Calculated properties

HSE06 run on Ra2B5O9I (Pnn2), I on O's site, site 4c at 0.06 0.28 0.42 finished: trap level E_t − E_v (+/0) = 4.01 eV, trap depth E_c − E_t (+/0) = 1.33 eV, trap level E_t − E_v (0/−) = 4.51 eV, trap depth E_c − E_t (0/−) = 0.84 eV
r²SCAN run on SrUO2N (#140) finished: n-type DOS effective mass = 3.4 mₑ, effective DOS N_c (T = 300 K) = 1.6e+20 per cm³, energy offset of the next same-spin conduction band = 0.00 eV, valence-band separation E_v1 − E_v2 within the VBM spin channel = 0.71 eV
Stillinger-Weber (force field) run on CdZn3Se2STe (#8) finished: V/N = 24.7 Å³/atom
r²SCAN run on Sc3Pd4Si4 (#71) finished: reflectance (λ = 450 nm) = 48 %, reflectance (λ = 550 nm) = 51 %, reflectance (λ = 633 nm) = 50 %, reflectance (λ = 650 nm) = 50 %
HSE06 run on 3C-SiC, C antisite on the Si site neighboring the H interstitial (C(Si)–H(i)) (remark: shallow levels aren't counted) finished: q_max (most positive stable charge) = 1 e, minimum stable defect charge q = 0 e
r²SCAN run on ScCm2TaO7 (#74) finished: scandium electric field gradient (V_zz) = 4.66 ×10²¹ V/m², scandium electric field gradient (EFG) asymmetry parameter = 0.53, magnitude of the Sc quadrupole coupling constant = 24.8 MHz, highest Sc NQR frequency = 5.15 MHz, tantalum electric field gradient (V_zz) = 28.7 ×10²¹ V/m², tantalum electric field gradient (EFG) asymmetry parameter = 0.31
r²SCAN run on FeCoB (#69), (010) facet, Fe-terminated, with 2 B beneath finished: WF = 3.84 eV
r²SCAN run on Ca3Rh2H (#15) finished: resistivity–mean free path product along the worst axis = 77.8 ×10⁻¹⁶ Ω m²
r²SCAN run on Ge in place of Ga at the interface of Al(001) on GaAs(001), ending in As, 1.56×10¹⁴ per cm² (remark: the Fermi level reaches a band edge; an idealized interface; this method failed its lab check on Si and Ge) finished: Schottky barrier height for electrons = 0.04 eV, p-type Schottky barrier height = 0.92 eV
r2SCAN with HSE06 band edges run on Ba4Nb2TeO12 (#160), Ti at the Nb position (Ti(Nb)), Wyckoff position 3a (0, 0, 0.29) finished: spectral width of the emission at T = 300 K (e⁻ capture, initial q = 0) = 0.62 eV
r2SCAN+rVV10 run on Mg3P2O8 (011) on top of K3P (10-10) finished: separation work = 0.54 J/m2, smallest cross-interface atomic separation = 2.43 angstrom, dipole potential step across the interface = 0.40 eV
r2SCAN+rVV10 run on Cmc21 Bi2SiO5(100) on P63/mmc CuScO2(11-20) finished: separation work = 1.46 J/m2, smallest cross-interface atomic separation = 2.17 angstrom, dipole potential step across the interface = 1.66 eV
r²SCAN run on La2RhIr3Si4 (#115) finished: Bader partial charge averaged over La sites = 1.61 e, Bader partial charge averaged over Rh sites = -0.79 e, Bader partial charge averaged over Ir sites = -1.79 e, Bader partial charge averaged over Si sites = 0.74 e
r²SCAN run on LiVO3 (Cc) finished: ρ = 2.31 g cm⁻³, decomposition energy ΔE_d (compound minus competing phases) = 27 meV per atom, cohesive energy E_c = 5.44 eV atom⁻¹; vs measured: LiVO3 (monoclinic, C2/c): density = 3.0005 g/cm³
HSE06 run on Sr2(AsO4)Cl (#14) finished: calculated energy gap = 5.74 eV
r2SCAN shifted to the HSE06 gap run on Ac6PuO12 (#148) finished: calculated optical absorption onset relative to E_g = 0.69 eV, direct optical absorption onset E_onset at 10 μm⁻¹ = 4.03 eV, α_dir(589 nm) = 0.00 per μm, theoretical maximum power conversion efficiency of a 0.5 μm thick solar cell from direct absorption = 2.6 %
r2SCAN+U run on krausite (KFe(SO4)2·H2O) finished: √⟨u_a²⟩ of O at 298 K = 0.132 angstrom, b-axis RMS displacement of O at 298 K = 0.131 angstrom, root-mean-square displacement of oxygen along the c axis at 298 K = 0.136 angstrom
r²SCAN run on Ca2TaNbN4 (#10) finished: unscreened plasma energy of the conduction electrons = 4.83 eV, smallest principal value of unscreened ħω_p = 3.59 eV, energy of the lowest-lying plasmon = 1.85 eV, optical transparency window width ΔE above the plasmon = 0.00 eV, solar absorptance at zero transmittance = 54 %, daylight transmittance of a 10 nm film = 59 %
HSE06 run on Na2Al2Se3 (#12) finished: calculated energy gap = 2.61 eV
r²SCAN run on NbCoGe (#62), +0.75% axial strain in the [001] direction finished: distance from Co to its farthest first-shell neighbor = 2.986 angstrom, average Poisson strain = -0.234 %
r²SCAN run on Co3Ni (Pm-3m) finished: heat of formation = -0.01 eV atom⁻¹
r²SCAN run on La5Ag2Bi (#140) finished: magnetization M = 0.06 μ_B/atom
r2SCAN+rVV10 run on C16H12N2 (#14) finished: electron mass parallel to the a-axis = 1.9 mₑ, electron effective mass along b = 3.8 mₑ, effective electron mass along c* = 10 mₑ
HSE06 run on Na3Tm2BiS6 (C2/m) (remark: 4f levels left out) finished: calculated E_g^dir = 3.94 eV
r2SCAN+rVV10 run on CmBr3 (Cmcm) finished: electron mass parallel to the a-axis = 5.6 mₑ, electron effective mass along b = 11 mₑ, electron effective mass along the c axis = 34 mₑ
r2SCANh run on YAl3O6 (#148) finished: calculated energy gap = 6.71 eV
LDA run on IrSnSe4 (#2) finished: D(E) averaged from about 0.4 eV below to about 0.4 eV above E_F = 0.611 states/eV per atom
r2SCAN+rVV10 run on La0.6Zr0.4O1.7 glass (remark: a learned potential made the glass) finished: specific heat capacity in the harmonic approximation at 100 K = 0.174 J g⁻¹ K⁻¹, specific heat capacity in the harmonic approximation at 150 K = 0.254 J g⁻¹ K⁻¹, specific heat capacity in the harmonic approximation at 200 K = 0.310 J g⁻¹ K⁻¹, specific heat capacity in the harmonic approximation at 250 K = 0.348 J g⁻¹ K⁻¹, specific heat capacity in the harmonic approximation at 300 K = 0.374 J g⁻¹ K⁻¹, specific heat capacity in the harmonic approximation at 400 K = 0.406 J g⁻¹ K⁻¹
r²SCAN run on Sr2LaRh4Sb3 (#115) finished: magnetization M = 0.05 μ_B/atom
r²SCAN run on Mg2GeSe4 (#62) finished: specific isochoric heat capacity c_v at T = 298 K = 0.374 J g⁻¹ K⁻¹
r²SCAN run on PdInTeO6 (#102) finished: magnetisation μ_0M = 0.11 T
SevenNet-l3i5 (machine-learned potential) run on La6SiPb2 (#38) (remark: doubtful) finished: shear modulus (VRH average) = 10.88 GPa, modulus of elasticity (Hill average) = 30.05 GPa, ν_VRH = 0.381, polycrystalline longitudinal sound velocity = 2.820 km/s, polycrystalline shear wave velocity = 1.235 km/s, Debye temperature (elastic) = 129.4 K